DFT results

We ran r²SCAN+rVV10 on zinc-blende InAs (space group F-43m) and found that its elongation of the equilibrium crystal shape is 1, its Wulff shape flatness is 1, its fractional area of the dominant set of symmetry-equivalent faces on the Wulff polyhedron is 96 %, its average surface energy γ_avg of the Wulff particle is 0.701 J m-2, its 5 nm particle formation energy is -0.199 eV per atom and its equilibrium crystal shape (ECS) sphericity Ψ is 0.92. Experimentally, it has a surface energy of 0.43 J/m² (single crystal, (110) face, indentation).

When Nb3Si (space group I-4) is calculated with r2SCAN meta-GGA, the elongation of the equilibrium crystal shape is 1.02, the Wulff shape flatness is 1, the fractional area of the dominant set of symmetry-equivalent faces on the Wulff polyhedron is 15 %, the average surface energy γ_avg of the Wulff particle is 2.423 J m-2, the 5 nm particle formation energy is -0.130 eV per atom and the equilibrium crystal shape (ECS) sphericity Ψ is 0.98.

We ran r2SCAN meta-GGA on SnCrRh2 (space group I4/mmm) and found that its elongation of the equilibrium crystal shape is 1, its Wulff shape flatness is 1.01, its average surface energy γ_avg of the Wulff particle is 1.664 J m-2 and its 5 nm particle formation energy is -0.205 eV per atom.

We ran r²SCAN+rVV10 on Ba10Bi4O3 (space group I4/mmm) and found that its elongation of the equilibrium crystal shape is 1, its Wulff shape flatness is 1.11, its fractional area of the dominant set of symmetry-equivalent faces on the Wulff polyhedron is 27 %, its average surface energy γ_avg of the Wulff particle is 0.509 J m-2, its 5 nm particle formation energy is -1.598 eV per atom and its equilibrium crystal shape (ECS) sphericity Ψ is 0.93.

We ran r2SCAN meta-GGA on HfWN2 (space group Pnma) and found that its elongation of the equilibrium crystal shape is 1, its Wulff shape flatness is 1.1, its fractional area of the dominant set of symmetry-equivalent faces on the Wulff polyhedron is 50 %, its average surface energy γ_avg of the Wulff particle is 1.99 J m-2, its 5 nm particle formation energy is -0.979 eV per atom and its equilibrium crystal shape (ECS) sphericity Ψ is 0.94.

We ran r2SCAN meta-GGA on Ta7Ba2O9S (space group I4mm) and found that its elongation of the equilibrium crystal shape is 1, its Wulff shape flatness is 4.97, its fractional area of the dominant set of symmetry-equivalent faces on the Wulff polyhedron is 72 %, its average surface energy γ_avg of the Wulff particle is 0.62 J m-2, its 5 nm particle formation energy is -2.353 eV per atom and its equilibrium crystal shape (ECS) sphericity Ψ is 0.60.